First-principles data

We ran derived from the RPA on the spins' coupling (on r2SCAN+U's orbitals) on ilmenite-type ZnMnO3 (remark: too small to rank the orders) and found that its E_FM − E_AFM for the lowest antiparallel configuration (RPA) is -1.9 meV per magnetic atom.